Computed values

| formula | symmetry | theory | Rh 4d partial density of states at the Fermi level per eV per Rh atom | Pt 5d partial density of states at the Fermi level per eV per Pt atom | Zn 3d partial density of states at the Fermi level per eV per Zn atom |
|---|---|---|---|---|---|
| RhPt2Zn | P4/mmm | DFT (r2SCAN) | 1.07 | 0.44 | 0.012 |